Simulation summary

HSE06 run on smithsonite (ZnCO3), (10-17)-oriented surface, top layer half a plane of ZnO2, then CO and ZnO2, from the bulk band edges finished: valence band maximum below the vacuum level = 8.3 eV
r2SCAN+U+rVV10 run on In4Ti3Br12 in Cm (remark: has imaginary modes; may be too low, without LO-TO splitting) finished: upper limit of the phonon spectrum = 290 cm^-1